DFT results

- Zn2BeSTe2 (space group P63mc, No. 186): GGA-PBEsol electron band mass 0.16 m₀
- GaAlNa2S4 (space group I-4, No. 82): r²SCAN+rVV10 electron band mass 0.31 m₀
- C34H42Si4 (space group P-1): r²SCAN+rVV10 electron band mass 2.30 m₀
- Ba3V2O8 (space group R-3m): r²SCAN electron band mass 2.60 m₀
- NbLi2O2N (space group C2/c, No. 15): r²SCAN electron band mass 0.43 m₀
- Zn2HgCdS4 (space group R3m, No. 160): TASK electron band mass 0.20 m₀
- AgNa2AsTe4 (space group I-4, No. 82): BEEF-vdW (remark: doubtful) electron band mass 1.04 m₀
- Sn5Ge3O8 (space group Pmm2, No. 25): LDA (remark: doubtful: the gap is so narrow that the bands may be inverted) electron band mass 0.25 m₀